Computed values

FeCoCaF6 (space group P42nm, no. 102) | r2SCAN+U and HSE06 | elastic stiffness constant C11 109 GPa | elastic stiffness constant C12 92.5 GPa | elastic stiffness constant C13 78.6 GPa | elastic stiffness constant C33 164 GPa | elastic stiffness constant C44 26.7 GPa | elastic stiffness constant C66 80.1 GPa
YCuGe (space group P63/mmc) | DFT (r2SCAN) | elastic stiffness constant C11 210 GPa | elastic stiffness constant C12 59.8 GPa | elastic stiffness constant C13 61.8 GPa | elastic stiffness constant C33 114 GPa | elastic stiffness constant C44 58.6 GPa
Li2S2O6·2H2O (space group Pnma, no. 62) | r2SCAN+rVV10 | elastic stiffness constant C44 25.7 GPa | elastic stiffness constant C55 24.4 GPa | elastic stiffness constant C66 17.9 GPa
C20H20CdN2O8 (space group P-1, no. 2) | r2SCAN+rVV10 | elastic stiffness constant C11 25.7 GPa | elastic stiffness constant C12 12.2 GPa | elastic stiffness constant C13 16.1 GPa | elastic stiffness constant C22 23.2 GPa | elastic stiffness constant C23 22.0 GPa | elastic stiffness constant C33 66.4 GPa
Ga3RuLa3Ge2 (space group P-62m, no. 189) | DFT (r2SCAN) | elastic stiffness constant C11 99.1 GPa | elastic stiffness constant C12 49.6 GPa | elastic stiffness constant C13 56.3 GPa | elastic stiffness constant C33 166 GPa | elastic stiffness constant C44 64.6 GPa
YLa4S5 (space group I4/m, no. 87) | DFT (r2SCAN) | elastic stiffness constant C11 184 GPa | elastic stiffness constant C12 50.4 GPa | elastic stiffness constant C13 27.1 GPa | elastic stiffness constant C33 202 GPa | elastic stiffness constant C44 23.7 GPa | elastic stiffness constant C66 47.9 GPa
V2RuSi (space group Ama2) | DFT (r2SCAN) | elastic stiffness constant C44 164 GPa | elastic stiffness constant C55 127 GPa | elastic stiffness constant C66 132 GPa
Zn3CaO4 (space group Cm, no. 8) | DFT (r2SCAN) | elastic stiffness constant C46 -3.2 GPa